Crystal; Symmetry; Functional; Valence-band spin splitting [meV]; Spin-splitting coefficient α_VB [eV Å]; Conduction-electron spin splitting [meV]; Conduction-band spin-splitting constant α [eV Å]
KMg3Pd(AsO4)3; C2/c; r2SCAN+SOC; 0.00; 0.00; 0.00; 0.00